{"formula": "Zr2Rh2In3", "sg": "C2/m, #12", "xc": "r2SCAN", "volume of the unit cell (14 atoms) [Å³]": 278.5}
{"formula": "wurtzite CdSe", "xc": "PBEsol+D3(BJ)", "volume of the conventional unit cell [Å³]": 108.7, "number of formula units Z": 2}
{"formula": "Nb3Ti2Mo2", "sg": "R-3m, #166", "xc": "PBEsol", "cell volume (hexagonal axes, Z = 3) [Å³]": 344.5, "volume per atom [Å³]": 16.40}
{"formula": "W9FeAl", "sg": "P4/nmm, #129", "xc": "r2SCAN", "volume of the unit cell [Å³]": 338.6, "number of atoms in the cell": 22, "volume per atom [Å³]": 15.39}
{"formula": "HfWAs4", "sg": "Cm, #8", "xc": "r2SCAN+rVV10", "unit cell volume (Z = 2) [Å³]": 217.6}
{"formula": "NbC", "sg": "P63/mmc, #194", "xc": "PBEsol", "volume of the unit cell [Å³]": 43.95, "number of formula units Z": 2}
{"formula": "PbRuTeO6", "sg": "P312, #149", "xc": "SOGGA", "cell volume V (Z = 1) [Å³]": 126.4}
{"formula": "Mg2SiS4", "sg": "P-3m1, #164", "xc": "r2SCAN", "volume of the unit cell (14 atoms) [Å³]": 278.4}